Computed values

TaTe$_4$I in P$\bar{1}$, #2 / r²SCAN+rVV10 / shear modulus 10.4 GPa / Young's modulus 26.9 GPa / Poisson ratio 0.29 / density 6.93 g/cm³ / hydrostatic bulk modulus 19.1 GPa / universal anisotropy index 6.3